Calculated properties

crystal, symmetry, system, theory, remark, result
antiperovskite Cr3GaN, -, -, PBEsol, -, frequency of the lowest Γ-point optical mode (negative values denote imaginary frequencies) 101.3 cm-1; coefficient of linear expansion at 300 K averaged over the three principal axes 7.104 ppm/K; Grüneisen coefficient at a temperature of 300 K 1.714; isobaric heat capacity at 300 K 106.80 J/(mol K); standard entropy at 298.15 K 117.95 J/(mol K)
BaAg2BSe4, "I-42m, No. 121", -, r2SCAN, -, distance to the convex hull 4 meV/atom; energy of cohesion 3.75 eV atom⁻¹; D(E_F) 0.47 per eV per atom; unrenormalized Sommerfeld coefficient γ_0 8.80 mJ/(mol K²); density ρ 5.98 g/cm3
Ca3AuSn2, "P4/mmm, No. 123", -, r2SCAN, -, distance to the convex hull 47 meV/atom; energy of cohesion 3.44 eV atom⁻¹; D(E_F) 0.44 per eV per atom; unrenormalized Sommerfeld coefficient γ_0 6.30 mJ/(mol K²); density ρ 5.80 g/cm3; formation energy E_f calculated with spin–orbit coupling (SOC) -0.742 eV atom⁻¹
Mg4CuAg3Sb4, "P-43m, No. 215", -, PET-OMAD-S (machine-learned potential), -, coefficient of linear expansion at 300 K averaged over the three principal axes 20.20 ppm/K; Grüneisen coefficient at a temperature of 300 K 2.084; isobaric heat capacity at 300 K 298.3 J/(mol K); standard entropy at 298.15 K 466.9 J/(mol K)
CrCo3, "Pm-3m, No. 221", -, PBEsol+DMFT, -, Sommerfeld coefficient γ 19.768 mJ/(mol K²)
V2Se3Te, "P-6m2, No. 187", lattice fixed to that of Mo2Se3Te, PBEsol+DMFT, -, Sommerfeld coefficient γ 38.862 mJ/(mol K²)
SnPtSe4, "Imma, No. 74", -, PBEsol, -, frequency of the lowest Γ-point optical mode (negative values denote imaginary frequencies) 54.91 cm-1; coefficient of linear expansion at 300 K averaged over the three principal axes 5.904 ppm/K; Grüneisen coefficient at a temperature of 300 K 0.404; isobaric heat capacity at 300 K 142.86 J/(mol K); standard entropy at 298.15 K 218.76 J/(mol K)
V2MoB2, "P4/mbm, No. 127", -, r2SCAN, -, distance to the convex hull 58 meV/atom; energy of cohesion 6.15 eV atom⁻¹; D(E_F) 0.36 per eV per atom; unrenormalized Sommerfeld coefficient γ_0 4.25 mJ/(mol K²); density ρ 7.04 g/cm3
Mg2Pd5Ag, "I4/mmm, No. 139", -, r2SCAN, -, distance to the convex hull 19 meV/atom; energy of cohesion 3.79 eV atom⁻¹; D(E_F) 0.68 per eV per atom; unrenormalized Sommerfeld coefficient γ_0 12.80 mJ/(mol K²); density ρ 9.22 g/cm3
Ca2Hf7O16, R-3, -, r2SCAN, -, vibrational entropy at 50 K 30 J/(mol K); vibrational entropy at 100 K 123 J/(mol K); vibrational entropy at 200 K 325 J/(mol K); vibrational entropy at 298 K 497 J/(mol K); vibrational entropy at 600 K 875 J/(mol K); vibrational entropy at 1000 K 1178 J/(mol K)
MgNi2Si2, -, "(100) film, about 11 Å thick (on the ordered crystal's own axes)", PBEsol+DMFT, -, Sommerfeld coefficient γ 5.885 mJ/(mol K²)
MgCd3Se4, "Cm, No. 8", -, r2SCAN, -, coefficient of linear expansion at 300 K averaged over the three principal axes 3.828 ppm/K; Grüneisen coefficient at a temperature of 300 K 0.421; isobaric heat capacity at 300 K 190.72 J/(mol K); standard entropy at 298.15 K 324.08 J/(mol K)
InGa2, Cmmm, -, r2SCAN, -, distance to the convex hull 118 meV/atom; energy of cohesion 2.57 eV atom⁻¹; D(E_F) 0.39 per eV per atom; unrenormalized Sommerfeld coefficient γ_0 2.76 mJ/(mol K²); density ρ 6.75 g/cm3
CaZn4, Cmcm, -, r2SCAN, -, distance to the convex hull 25 meV/atom; energy of cohesion 1.84 eV atom⁻¹; D(E_F) 0.49 per eV per atom; unrenormalized Sommerfeld coefficient γ_0 5.75 mJ/(mol K²); density ρ 5.40 g/cm3
NiPdPtAl, Pmmm, -, r2SCAN, -, distance to the convex hull 52 meV/atom; energy of cohesion 5.13 eV atom⁻¹; D(E_F) 0.55 per eV per atom; unrenormalized Sommerfeld coefficient γ_0 5.24 mJ/(mol K²); density ρ 11.95 g/cm3; formation energy E_f calculated with spin–orbit coupling (SOC) -0.611 eV atom⁻¹
K3MnH5, "I4/mcm, No. 140", -, r2SCAN, -, constant-volume heat capacity at 50 K 54.9 J/(mol K); constant-volume heat capacity at 100 K 94.5 J/(mol K); constant-volume heat capacity at 200 K 134.1 J/(mol K); constant-volume heat capacity at 298 K 158.4 J/(mol K); constant-volume heat capacity at 600 K 194.4 J/(mol K); constant-volume heat capacity at 1000 K 210.6 J/(mol K)
Y4PdPt2, R-3m, -, r2SCAN, -, distance to the convex hull 53 meV/atom; energy of cohesion 5.59 eV atom⁻¹; D(E_F) 0.74 per eV per atom; unrenormalized Sommerfeld coefficient γ_0 12.25 mJ/(mol K²); density ρ 8.53 g/cm3; formation energy E_f calculated with spin–orbit coupling (SOC) -1.022 eV atom⁻¹
Hf2NbC2N, Imm2, -, PBEsol+DMFT, -, Sommerfeld coefficient γ 4.302 mJ/(mol K²)
LaCr2SiGeC, "P4mm, No. 99", -, PBEsol+DMFT, -, Sommerfeld coefficient γ 20.244 mJ/(mol K²)
VMo5Al2, "P-4m2, No. 115", -, r2SCAN, -, distance to the convex hull 0.0 meV/atom; energy of cohesion 5.27 eV atom⁻¹; D(E_F) 0.30 per eV per atom; unrenormalized Sommerfeld coefficient γ_0 5.68 mJ/(mol K²); density ρ 8.16 g/cm3
RuGe, "P6/mmm, No. 191", lattice fixed to that of FeGe, PBEsol+DMFT, -, Sommerfeld coefficient γ 9.488 mJ/(mol K²)
SrSnAs, "P4/nmm, No. 129", -, r²SCAN+rVV10, -, distance to the convex hull 0.0 meV/atom; energy of cohesion 3.73 eV atom⁻¹; D(E_F) 0.29 per eV per atom; unrenormalized Sommerfeld coefficient γ_0 2.04 mJ/(mol K²); density ρ 5.23 g/cm3; formation energy E_f calculated with spin–orbit coupling (SOC) -0.906 eV atom⁻¹
Sc5Ni, "C2/m, No. 12", -, r2SCAN, -, distance to the convex hull 65 meV/atom; energy of cohesion 4.24 eV atom⁻¹; D(E_F) 0.84 per eV per atom; unrenormalized Sommerfeld coefficient γ_0 11.94 mJ/(mol K²); density ρ 3.60 g/cm3
Ca2MgTe3, P-3m1, -, r2SCAN, -, standard entropy at 298.15 K 241.74 J/(mol K)
BeCd2S2Se, "Imm2, No. 44", -, r2SCAN, -, frequency of the lowest Γ-point optical mode (negative values denote imaginary frequencies) 45.33 cm-1; coefficient of linear expansion at 300 K averaged over the three principal axes 5.182 ppm/K; Grüneisen coefficient at a temperature of 300 K 0.617; isobaric heat capacity at 300 K 134.76 J/(mol K); standard entropy at 298.15 K 192.42 J/(mol K)
CoZn2Si, "P63/mmc, No. 194", -, r2SCAN, -, distance to the convex hull 75 meV/atom; energy of cohesion 3.25 eV atom⁻¹; D(E_F) 0.23 per eV per atom; unrenormalized Sommerfeld coefficient γ_0 2.16 mJ/(mol K²); density ρ 6.99 g/cm3
YFeGe3, "I4mm, No. 107", -, r2SCAN, -, distance to the convex hull 97 meV/atom; energy of cohesion 4.43 eV atom⁻¹; D(E_F) 0.41 per eV per atom; unrenormalized Sommerfeld coefficient γ_0 4.80 mJ/(mol K²); density ρ 6.79 g/cm3
Al2Se2S, "Cc, No. 9", -, "a learned potential, harmonic, at constant volume, without any electrons' part, on a structure that the potential relaxed and DFT didn't", -, harmonic vibrational heat capacity at T = 298 K using a machine-learning force field (MLFF) 109.0 J/(mol K)
AuIn2 with bismuth occupying 1 out of 14 indium sites, -, -, r2SCAN, -, relative volume of formation 1.18 %; heat of formation -0.282 eV/atom; E_hull (compound itself excluded from the hull) 0.0096 eV/atom
CoWMo6, "C2/m, No. 12", -, PBEsol+DMFT, not the ground state, Sommerfeld coefficient γ 36.176 mJ/(mol K²)
Co4Rh, "I4/m, No. 87", -, PBEsol+DMFT, -, Sommerfeld coefficient γ 52.90 mJ/(mol K²)
TiNb2TaC4, "Pmm2, No. 25", -, PBEsol+DMFT, -, Sommerfeld coefficient γ 7.496 mJ/(mol K²)